| formula | symmetry | theory | unit cell volume [Å³] | number of atoms in the cell |
|---|---|---|---|---|
| Nb2CuC | P63/mmc | PBEsol | 109.4 | 8 |